DFT results

crystal	symmetry	functional	unit-cell volume [Å³]	number of atoms in the cell
C<sub>10</sub>H<sub>34</sub>N<sub>4</sub>Na<sub>2</sub>O<sub>22</sub>P<sub>4</sub>	P-1	r²SCAN+D3(BJ)	657.8	76